Computed values

| crystal | symmetry | functional | remark | net moment m per formula unit [μB] |
|---|---|---|---|---|
| Ge1 O8 P2 Th1 | #2 | r2SCAN | - | 0.00 |
| Ag2 Ge1 Hg1 S2 Se2 | #5 | HSE06 | - | 0.00 |
| Cr1 Hf1 N2 | #164 | PBEsol | another spin order may be lower | 2.41 |
| CoCu3 | P4/nmm | LDA | another spin order may be lower | 1.39 |
| Al1 Ni5 Te2 | #139 | PBEsol | - | 0.00 |
| Ba1 N1 Nb1 O2 | #26 | r2SCAN | - | 0.00 |
| Mn1 Pb1 Sr2 Te4 | #10 | r2SCAN | another spin order may be lower | 5.00 |
| zircon-type holmium arsenate | - | HSE06 | 4f moments left out | 0.00 |
| B1 K1 N2 Na2 | #139 | r2SCAN+rVV10 | - | 0.00 |
| CuMnTeI | I212121 | HSE06 | - | 0.00 |
| NiAs-type platinum monobismuthide | - | r2SCAN-L | - | 0.00 |
| H1 Li3 O5 W1 | #2 | r2SCAN | - | 0.00 |
| F4 Mn1 Sn1 | #43 | r2SCAN+U+rVV10 | - | 0.00 |
| NiSc7Cl12 | R-3 | r2SCAN | - | 1.0 |
| Cl8 Mg3 Tl2 | #166 | r2SCAN+rVV10 | - | 0.00 |
| Fe3 In1 | #221 | r2SCAN | - | 7.74 |